{"formula": "trigonal ordered ZnSe0.2S0.8", "sg": "P3m1", "xc": "r²SCAN", "net magnetic moment μ [μB/atom]": 0.00}
{"formula": "hexagonal Al5Co2", "sg": "P63/mmc", "xc": "PBEsol", "net magnetic moment μ [μB/atom]": 0.00}
{"formula": "monoclinic Li3O8Ti2V2", "sg": "C2/m", "xc": "r2SCAN+U", "net magnetic moment μ [μB/atom]": 0.00}
{"formula": "monoclinic Fe5Li4Ni2O12", "sg": "P21", "xc": "r2SCAN+U", "net magnetic moment μ [μB/atom]": 0.35}
{"formula": "LaCu3Ru4O12", "sg": "Im-3", "xc": "r²SCAN", "net magnetic moment μ [μB/atom]": 0.20}
{"formula": "orthorhombic Al6Mn", "xc": "r²SCAN", "net magnetic moment μ [μB/atom]": 0.00}
{"formula": "rhombohedral CuO2Tb", "sg": "R-3m", "xc": "r²SCAN", "remark": "4f moments left out", "net magnetic moment μ [μB/atom]": 0.00}
{"formula": "orthorhombic Li3MnPt4", "sg": "Pmmm", "xc": "PBEsol", "net magnetic moment μ [μB/atom]": 0.51}
{"formula": "monoclinic ordered CrGaSe0.5S2.5", "sg": "Cm", "case": "spins ferromagnetic", "xc": "PBEsol+SOC", "net magnetic moment μ [μB/atom]": 0.60}
{"formula": "spinel cadmium iron oxide", "xc": "r2SCAN+U", "net magnetic moment μ [μB/atom]": 0.00}
{"formula": "monoclinic NaO6VWY", "sg": "P21", "xc": "r2SCAN+U", "net magnetic moment μ [μB/atom]": 0.00}
{"formula": "inverse Heusler Mn2RuSn", "case": "-0.5% biaxial strain in the (111) plane", "xc": "PBEsol", "remark": "doubtful", "net magnetic moment μ [μB/atom]": 0.50}
{"formula": "monoclinic Br6CrInTl2", "sg": "P21/c", "xc": "r2SCAN+U+rVV10", "net magnetic moment μ [μB/atom]": 0.00}
{"formula": "monoclinic C3Hf5V", "sg": "C2/m", "xc": "r²SCAN", "net magnetic moment μ [μB/atom]": 0.00}
{"formula": "trigonal AgCl9Mn2Rb3", "sg": "P-3m1", "xc": "r2SCAN+U+rVV10", "net magnetic moment μ [μB/atom]": 0.60}
{"formula": "tetragonal Ce2Fe2O3S2", "sg": "I4/mmm", "xc": "r²SCAN", "net magnetic moment μ [μB/atom]": 0.67}
{"formula": "cubic GeNiV6", "sg": "Pm-3", "xc": "LDA", "net magnetic moment μ [μB/atom]": 0.00}
{"formula": "tetragonal P4Sn3Zn3", "sg": "P-421m", "xc": "r2SCAN+rVV10", "net magnetic moment μ [μB/atom]": 0.00}
{"formula": "monoclinic ordered Ga0.25Al0.75N", "sg": "Pm", "xc": "r²SCAN", "net magnetic moment μ [μB/atom]": 0.00}
{"formula": "NaCu2HfCl8", "sg": "P-1", "xc": "r2SCAN+rVV10", "net magnetic moment μ [μB/atom]": 0.00}
{"formula": "orthorhombic BaO5RhSr2", "sg": "Immm", "case": "(010)-oriented surface, 5.9 Å film", "xc": "rVV10+SOC", "net magnetic moment μ [μB/atom]": 0.11}
{"formula": "monoclinic samarium digermanate", "sg": "C2/m", "xc": "r²SCAN", "remark": "4f moments left out", "net magnetic moment μ [μB/atom]": 0.00}
{"formula": "orthorhombic AlFe2Ni3", "sg": "Cmmm", "xc": "r²SCAN", "net magnetic moment μ [μB/atom]": 1.15}
{"formula": "RbCrW2O8", "sg": "P-3m1", "xc": "r2SCAN+U", "net magnetic moment μ [μB/atom]": 0.00}